Calculated properties

Crystal & Symmetry & System & Theory & Remark & Result \\
\hline
Cs3Ce2NpTe6 & C2/m & - & r2SCAN+rVV10 & - & energy above hull 0.0 meV/atom; cohesive energy 4.18 eV/atom; density 5.57 g/cm³; formation energy with spin-orbit coupling -1.560 eV/atom \\
Cs2ReI4Cl2 & C2/m & - & r2SCAN+rVV10 & - & electron mass (normal to the ab plane) 4.3 m_e; electron mass (along b) 4.4 m_e \\
CaMnF5 & C2/c & - & r2SCAN + SOC & - & magnetic anisotropy constant 0.68 MJ/m³; magnetic anisotropy energy 0.43 meV per magnetic atom \\
K2InGaSn4 & Cc & temperature: 900, bands: hse06, carriers: electrons, doping: 19 & r2SCAN's bands fitted to HSE06's (with spin-orbit coupling) & - & band gap of the bands used, in HSE06 with spin-orbit coupling 0.81 eV \\
AgMnO4 & P2_1/c & - & r2SCAN & - & electrons per atom (filled shells, Ag 4d) 9.6; band centre from the valence band top (filled shells, Ag 4d) -2.07 eV; electrons per atom (filled shells, Mn 3d) 4.8; band centre from the valence band top (filled shells, Mn 3d) -5.30 eV; electrons per atom (filled shells, O 2p) 4.7; band centre from the valence band top (filled shells, O 2p) -3.66 eV \\
BaCaZnF6 & Imma & - & r2SCAN & - & static dielectric constant 14.2 \\
Au2O3 & Fdd2 & - & r2SCAN & - & vibrational free energy (50 K) 65 meV/atom; vibrational free energy (100 K) 63 meV/atom; vibrational free energy (200 K) 52 meV/atom; vibrational free energy (298 K) 33 meV/atom; vibrational free energy (600 K) -59 meV/atom; vibrational free energy (1000 K) -237 meV/atom \\
PH4Cl & P4/nmm & - & r2SCAN+rVV10 shifted to the HSE06 gap & - & refractive index at 589 nm (across c) 1.88; refractive index at 589 nm (along c) 1.91 \\
AuCu5 & Pmmn & +0.75% uniaxial strain along [001] & PET-OMat-S (machine-learned potential) & - & energy relative to the unstrained cell 0.204 meV/atom; uniaxial stress, positive in tension 0.685 GPa \\
TaWB2 & Pmc2_1 & - & r2SCAN & - & mean Bader charge (Ta) 1.35 e; mean Bader charge (W) 0.62 e; mean Bader charge (B) -0.99 e \\
BaCaZnP2 & Cmc2_1 & at 600 K & r2SCAN+rVV10 & - & frequency below which heat is carried in 100 nm grains (50%) 51 cm-1; frequency below which heat is carried in 100 nm grains (90%) 178 cm-1 \\
Hf2PtZn & P4/mmm & - & r2SCAN & - & quadrupole coupling size (Zn) 6.89 MHz; highest NQR line (Zn) 2.07 MHz \\
BiAs3 & Pmm2 & - & r2SCAN+rVV10 & - & electrons per atom (filled shells, As 4p) 3.3; band centre from the Fermi level (filled shells, As 4p) -3.35 eV \\
4H-SiC & P6_3mc & Sc substituting for Si paired with a vacant Si site & HSE06 & Sc_Si–v_Si(-3) can rearrange into a lower defect; Sc_Si–v_Si can rearrange into a lower defect; another spin is within 0.1 eV & net spin moment (charge -3) 2 μB \\
BiScO4 & P2/c & conduction-band electrons & r2SCAN + SOC & - & Seebeck coefficient at 600 K (doping 1e+18 per cm³) -505 μV/K; Seebeck coefficient at 600 K (doping 1e+19 per cm³) -311 μV/K; Seebeck coefficient at 600 K (doping 1e+20 per cm³) -156 μV/K; Seebeck coefficient at 600 K (doping 1e+21 per cm³) -70 μV/K \\
Sr3AlO & Pm-3m & - & SevenNet-0 (machine-learned potential) & - & lowest optical phonon at the zone centre (negative if imaginary) 77.74 cm⁻¹ \\
Al2TaC3 & P-3m1 & +1% biaxial strain in the (10-10) plane & r2SCAN & - & volume 10.4 Å³ per atom \\
SrLaMnTiO6 & P1 & - & r2SCAN+U & - & shear modulus 76.8 GPa; Young's modulus 199 GPa; Poisson ratio 0.30; density 5.84 g/cm³; hydrostatic bulk modulus 162 GPa; universal anisotropy index 0.28 \\
Lu2ZnNi2 & Immm & - & HSE06 & - & computed band gap 0.00 eV \\
AuPdNiGa & Pmmm & - & MACE-MPA-0 (machine-learned potential) & - & bulk modulus 145 GPa \\
KPuBr6 & R-3 & - & r2SCAN+U & - & computed least direct gap 0.86 eV; computed band gap with spin-orbit coupling 0.81 eV \\
Ba6Mg7F26 & Immm & - & HSE06 & - & computed band gap 9.32 eV \\
C12H13F3N2O4 & P21 & - & r2SCAN+rVV10 shifted to the HSE06 gap & - & onset of direct absorption at 1 per μm 5.38 eV; computed onset above band gap 0.00 eV; onset of direct absorption at 10 per μm 5.53 eV; direct absorption at 589 nm 0.00 per μm; efficiency of an ideal solar cell 0.5 μm thick by direct absorption 0.0 % \\
Sr6S5Se & C2/m & +0.75% biaxial strain in the (001) plane & MACE-MPA-0 (machine-learned potential) & without LO-TO splitting & highest zone-center phonon 216 cm⁻¹ \\